vdW-DF-cx predicts that TiZrS₂Se₂ (P3̄m1, no. 164) has a unit cell volume of 127.4 Å³ and a number of formula units Z of 1. r²SCAN+rVV10 predicts that Al₅Sb₄P (P2₁, no. 4) has a unit-cell volume of 1086 Å³ and a number of atoms in the cell of 40. r²SCAN gives Na3GdO2(O2) (P63/mmc) a unit cell volume (Z = 2) of 210.4 Å³. r²SCAN+rVV10 predicts that Ba2GaSn3H (P3m1) has a volume of the conventional unit cell of 200.8 Å³ and a number of atoms in the cell of 7. r²SCAN predicts that TaNb₃Ga₂C₂ (P3m1, no. 156) has a unit cell volume of 115.0 Å³ and a number of formula units Z of 1. LDA gives BiSbTe₂ (P3m1, no. 156) a unit-cell volume of 393.2 Å³ and a number of atoms in the cell of 12. r²SCAN gives HfZr₇V₆Fe₆W₄ (R3m, no. 160) a unit cell volume (hexagonal axes) of 1176 Å³, a number of atoms in the cell of 72 and a volume per atom of 16.34 Å³. GGA-PBE gives PrSn3 (Pm-3m) a cell volume of 110.8 Å³, a number of atoms in the cell of 4 and a volume per atom of 27.70 Å³. LDA predicts that Hf₂HgB₂Te (P3m1, no. 156) has a unit cell volume of 94.32 Å³, a number of formula units Z of 1 and a volume per atom of 15.72 Å³. PBE+D3(BJ) gives Li₂Ga₂Se₃Te (P3m1, no. 156) a unit cell volume of 199.0 Å³ and a number of formula units Z of 1. GGA-PBE predicts that WMo₂Si₆ (C222, no. 21) has a cell volume of 244.0 Å³ and a number of atoms in the cell of 18. PET-MAD-S 1.6 (machine-learned potential) predicts that Ti₂Sn (P6₃/mmc, no. 194) has a unit cell volume of 108.9 Å³ and a number of formula units Z of 2. r²SCAN gives Ca2TaSnO6 (R3) a conventional cell volume (hexagonal axes, 30 atoms) of 401.3 Å³ and a volume per atom of 13.38 Å³. GGA-PBE predicts that Y₂Sc₃Al₃N₈ (Pmm2, no. 25) has a volume of the conventional unit cell of 181.7 Å³, a number of formula units Z of 1 and a volume per atom of 11.35 Å³. r²SCAN predicts that InO (P63/mmc) has a cell volume (8 atoms) of 131.8 Å³. PET-MAD-S 1.6 (machine-learned potential) gives In₂Ga₂P₂SbAs (P1, no. 1) a cell volume V of 409.9 Å³ and a number of formula units Z of 2. GAM predicts that cobalt diselenide (C2/m, no. 12) has a unit-cell volume (Z = 6) of 330.3 Å³. r²SCAN gives TiWN₂ (P6̄m2, no. 187) a cell volume of 39.60 Å³ and a number of formula units Z of 1. r²SCAN gives HfZn₃AlGa₂ (P1, no. 1) a cell volume V (14 atoms) of 248.2 Å³. GGA-PBEsol predicts that Sn₄SSe₃ (R3̄m, no. 166) has a unit cell volume (hexagonal axes, 24 atoms) of 615.4 Å³. r²SCAN+U predicts that titanium sesquioxide (C2/c, no. 15) has a volume of the conventional unit cell (20 atoms) of 216.8 Å³ and a volume per atom of 10.84 Å³. SCAN+rVV10 gives LaPtNiSn (R3m, no. 160) a unit cell volume (hexagonal axes) of 253.0 Å³ and a number of atoms in the cell of 12. PET-OMAD-S (machine-learned potential) gives Li4Zn3CdAs4 (P-43m) a unit-cell volume of 212.9 Å³, a number of atoms in the cell of 12 and a volume per atom of 17.74 Å³. GGA-PBEsol gives Sb8O8Te3S (P4/mmm) a cell volume V (20 atoms) of 352.2 Å³. GGA-PBEsol gives CoCu3 (P-6m2) a volume of the unit cell of 44.36 Å³ and a number of atoms in the cell of 4. CHGNet 0.3.0 (machine-learned potential) predicts that cadmium hexafluorozirconate (R3̄, no. 148) has a volume of the unit cell (hexagonal axes) of 448.3 Å³ and a number of atoms in the cell of 24. GGA-PBEsol predicts that Au₃GaTe₄ (I4̄2m, no. 121) has a unit cell volume of 469.6 Å³ and a number of formula units Z of 2. HSE gives Mn2SnSeS3 (Amm2) a cell volume V of 294.7 Å³, a number of formula units Z of 2 and a volume per atom of 21.05 Å³. SevenNet-l3i5 (machine-learned potential) gives Pb6SSe5 (C2/m) a volume of the conventional unit cell (24 atoms) of 709.7 Å³ and a volume per atom of 29.57 Å³. GGA-PBE predicts that Sn₃GeO₈ (Cmmm, no. 65) has a volume of the unit cell of 284.9 Å³ and a number of formula units Z of 2. GGA-PBEsol gives TaZr₂P₃ (I4/mmm, no. 139) a cell volume V of 205.8 Å³ and a number of atoms in the cell of 12. r²SCAN predicts that LiBi₂AuSe₄ (C2/c, no. 15) has a cell volume (Z = 4) of 843.8 Å³.